Within PET-OMat-S (machine-learned potential), AsAlNSb [No. 156] is found to have a volume of the unit cell of 85.44 Å³, a number of atoms in the cell of 4 and a volume per atom of 21.36 Å³.

wolframite-type GaNbO4 was studied in r²SCAN, where its volume of the unit cell equals 127.2 Å³ and its number of atoms in the cell equals 12.